Calculations on AgCuO2 (space group C2/m) with SevenNet-l3i5 (machine-learned potential) yield a unit cell volume of 102.3 Å³ and a number of atoms in the cell of 8.